At the DFT (PBEsol) level, tetragonal Mn3FePt2 (P4/mmm) shows a net magnetization of 1.81 μB/atom.

According to r2SCAN meta-GGA, CrMnP (P-62m) has a 3d orbital population per Cr atom (occupied states) of 5.1, a Cr 3d-band center vs. E_F (occupied states) of -2.10 eV, a 3d orbital population per Mn atom (occupied states) of 5.7, a Mn 3d-band center vs. E_F (occupied states) of -2.81 eV, a 3p orbital population per P atom (occupied states) of 4.1 and a P 3p-band center vs. E_F (occupied states) of -4.64 eV.

At the r²SCAN with spin–orbit coupling level, orthorhombic Ba2BiAlS5 (Cmc21) shows a spin splitting of the valence band of 3 meV, a spin-splitting energy ΔE (CB) of 39 meV and a CB spin-splitting coefficient α of 0.40 eV Å.

At the HISS+SOC level, Cd2HfZrN4 (P2/m) (on the lattice of Mg2HfZrN4) (remark: doubtful) shows an average electron effective mass of 0.86 m₀.

According to HSEsol, trigonal In4Al2P5As (P3m1) (+0.8% biaxial strain parallel to (0001)) has a calculated minimum vertical band gap of 1.467 eV.

At the r2SCAN meta-GGA level, orthorhombic CrRh4Ir (Cmmm) shows an avg. Bader vol. (Cr) of 9.1 Å³, an avg. Bader vol. (Rh) of 14.2 Å³ and an avg. Bader vol. (Ir) of 16.1 Å³.

According to r²SCAN+rVV10, cubic Sc2RuCd (Fm-3m) has an E_f of -0.41 eV/atom.

At the r²SCAN with hybrid band edges level, amorphous Hf0.5Si0.5O1.45N0.36 on Si (remark: a learned potential made the glass; this method failed its lab check) shows a conduction band offset (Hf0.5Si0.5O1.45N0.36 relative to Si) of 1.778 eV and a valence band offset (hole barrier) of 2.904 eV.

At the r2SCAN meta-GGA level, trigonal TiTaP2 (P-3m1) (remark: metallic, and in good metals electrons carry most of the heat) shows a ratio of bulk modulus to shear modulus of 1.74, a longitudinal elastic wave velocity (v_l) of 6.16 km/s, a sound velocity v_T (shear mode) of 3.52 km/s, an average sound velocity of 3.91 km/s, a Debye temperature of 464 K and a minimum lattice thermal conductivity of 1.2 W/(m K).

According to r²SCAN+rVV10 with HSE06 band edges, a BaMoO3(100) contact to Gd3BiO3(100) (remark: this method failed a lab check: a barrier's change between two metals on one substrate; 4f levels left out) has an n-type Schottky barrier of 0.82 eV and a p-type Schottky barrier of -0.20 eV.

According to r²SCAN+U, orthorhombic SrMn2O4 (Pmmn) has a net magnetization of 0.00 μB/atom.

At the r²SCAN with spin–orbit coupling level, monoclinic Cr(PO4)F (C2/c) shows a μ_orb of Cr (spins ∥ b) of -0.040 Bohr magnetons.

According to HSE06 hybrid DFT, Co_i in glassy Zr18.18Al18.18O63.64 (at.%) (site-averaged) (remark: this method failed its lab check; a learned potential made the glass) has a transition level ε(3+/2+) measured from the VBM of 1.09 eV, a transition level ε(3+/2+) measured down from the CBM of 4.19 eV, a transition level ε(2+/+) measured from the VBM of 3.39 eV and a transition level ε(2+/+) measured down from the CBM of 1.88 eV.

According to r2SCAN meta-GGA, trigonal HfAl4C4 (P-3m1) (absolute temperature 300 K) has a phonon frequency at which cumulative κ_lat reaches 50% of the total of 148 1/cm and a phonon frequency at which cumulative κ_lat reaches 90% of the total of 376 1/cm.

At the r2SCAN meta-GGA level, half-Heusler MgNiBi (F-43m) shows a root-mean-square displacement of Mg along one axis at 298 K of 0.101 Å, a root-mean-square displacement of Ni along one axis at 298 K of 0.092 Å and a root-mean-square displacement of Bi along one axis at 298 K of 0.081 Å.

According to DFT-LDA, the tetragonal MgIn2Po4(101) surface (I-42m) (11.4 Å thick film) has a calculated minimum vertical band gap of 0.617 eV.

At the r²SCAN+rVV10 level, monoclinic KBaVS4 (P21/m) shows an avg. Bader vol. (K) of 21.8 Å³, an avg. Bader vol. (Ba) of 26.1 Å³, an avg. Bader vol. (V) of 9.5 Å³ and an avg. Bader vol. (S) of 33.4 Å³.

At the r²SCAN+U level, monoclinic Ca2NiCoSi4O12 (C2) (absolute temperature 600 K) shows a 50% thermal conductivity accumulation frequency at 100 nm grain size of 112 1/cm and a 90% thermal conductivity accumulation frequency at 100 nm grain size of 456 1/cm.

According to rev-vdW-DF2, NiSO4·H2O (C2/c) has a calculated E_g of 1.49 eV.

According to RPA@PBEsol, tetragonal Ni2MnFe (P4/mmm) ((1,1) superlattice) (remark: not the ground state; doubtful: it includes the strain energy of another functional's geometry) has an E_f of 0.03 eV/atom.

At the r²SCAN with spin–orbit coupling level, electrons in rhombohedral YAg3Se3 (R-3) shows a Seebeck coefficient α for a doping density of 1e+18/cm³ at 900 K of -419 uV/K, a Seebeck coefficient α for a doping density of 1e+19/cm³ at 900 K of -231 uV/K and a Seebeck coefficient α for a doping density of 1e+20/cm³ at 900 K of -90 uV/K.

According to r2SCAN meta-GGA, tetragonal Ag3As (I4/mmm) has an avg. Im ε_inter for λ from 800 to 2500 nm of 35.

At the r2SCAN meta-GGA level, the 119Sn Mössbauer spectrum of rhombohedral Cu4Sn7S16 (R3m) shows an average isomer shift relative to CaSnO3 or SnO2 of 1.29 mm/s.

At the r²SCAN+U level, the orthorhombic BiCuO2(100) surface (Pbca) shows an E_surf of 0.09 J m⁻².

At the r²SCAN+rVV10 shifted to the HSE06 gap level, C10H8Br2CdCl2N2 (P21/c) shows a n_∞ of 1.84, an electronic contribution to the dielectric constant of 3.38, an index of refraction at 589 nm of 1.88, a Δn(λ → ∞) of 0.327, a 589 nm birefringence of 0.363 and a ν_d of 26.

According to r²SCAN+rVV10, orthorhombic Ba2Au3Si (Imm2) has a V/N of 27.4 Å³ per atom.

According to PET-OMat-S (machine-learned potential), WC-type MoN (P-6m2) has a lowest zone-centre optic mode frequency (negative when imaginary) of 372.6 1/cm.

At the r2SCAN meta-GGA level, SrMg2CoGa (P4/mmm) shows an avg. Bader vol. (Sr) of 21.9 Å³, an avg. Bader vol. (Mg) of 10.8 Å³, an avg. Bader vol. (Co) of 39.9 Å³ and an avg. Bader vol. (Ga) of 29.1 Å³.

According to r²SCAN+rVV10, the orthorhombic C6H12Cl2GeSe2(110) surface (Cmc21) (outermost layer Cl, subsurface Cl, Ge, H, CH2, 2 H, H, C, CSe and H) has a Cl surface-atom displacement along the outward normal, referenced to the slab center of -0.08 Å.

At the DFT (PBEsol) level, tetragonal CaAgGa3 (I-4m2) shows a lowest zone-centre optic mode frequency (negative when imaginary) of 57.46 1/cm, a phonon resistivity ρ_ph perpendicular to c at room temperature of 17.11 μΩ-cm, a c-axis electron-phonon resistivity at room temperature of 14.93 μΩ-cm, an electron-phonon coupling parameter of 0.478 and an electron mean free path at room temperature of 8.533 nm.

At the r2SCAN meta-GGA level, tetragonal CrRh5Pt2 (I4/mmm) shows a zz component of the Cr electric-field-gradient tensor in its principal axis system of -1.16 ×10²¹ V/m², a Cr-site field-gradient asymmetry parameter of 0.00, a magnitude of e²qQ/h at the Cr site of 4.20 MHz and a highest-frequency Cr NQR line of 2.10 MHz.

According to BEEF-vdW, hexagonal Co2Mn3O8 (P63mc) (remark: not the ground state) has a net magnetization of 0.85 μB/atom.